First-principles data

At the MACE-MPA-0 (machine-learned potential) level, PbN3Cl (P21/m, monoclinic) shows a conventional cell volume (10 atoms) of 192.0 Å³. At the r2SCAN+rVV10 level, C7H11NOS (P-1, triclinic) shows a volume of the unit cell of 351.1 Å³, a number of formula units Z of 2 and a volume per atom of 8.360 Å³. According to PBE+D3(BJ), B2AsSb (R3m, rhombohedral) has a unit cell volume (hexagonal axes, Z = 3) of 189.0 Å³. At the r2SCAN+rVV10 level, Cs2F (P-4m2, tetragonal) shows a conventional cell volume (Z = 1) of 176.8 Å³. At the r2SCAN level, Ga3Fe3Mn2 (Pmmm, orthorhombic) shows a cell volume V of 103.5 Å³, a number of formula units Z of 1 and a volume per atom of 12.94 Å³. According to LDA, CdCu2GeS2Te2 (Fmm2, orthorhombic) has a volume of the conventional unit cell of 723.4 Å³, a number of formula units Z of 4 and a volume per atom of 22.61 Å³. At the LDA level, Ni2CuPb (Fm-3m) shows a unit cell volume of 210.5 Å³ and a number of atoms in the cell of 16. At the PBEsol level, Al2GaInO6 (R3, rhombohedral) shows a cell volume V (hexagonal axes) of 293.6 Å³ and a number of atoms in the cell of 30. According to HSE06, AgInSn (I4mm) has a conventional cell volume of 139.3 Å³ and a number of formula units Z of 2. At the PET-OMat-S (machine-learned potential) level, Hg3Zn2STe4 (Cm, monoclinic) shows a volume of the conventional unit cell (20 atoms) of 639.4 Å³. According to WC, K3AgH4 (Imm2) has a unit-cell volume (16 atoms) of 304.8 Å³. At the PBEsol level, FeB-type HfSi (Pnma, orthorhombic) shows a cell volume V of 134.2 Å³ and a number of formula units Z of 4. At the r2SCAN level, FeMnSr2O6 (Fm-3m, cubic) shows a unit cell volume of 446.8 Å³ and a number of formula units Z of 4. At the PBEsol level, Al5Ga2As5Sb2 (R3m, rhombohedral) shows a volume of the conventional unit cell (hexagonal axes, 42 atoms) of 1025 Å³. According to PBEsol, ZrMoCSi (R3m) has a unit cell volume (hexagonal axes, 12 atoms) of 170.3 Å³. According to MACE-MPA-0 (machine-learned potential), Al3Cu (P4/mmm, tetragonal) has a unit-cell volume (Z = 1) of 60.24 Å³ and a volume per atom of 15.06 Å³.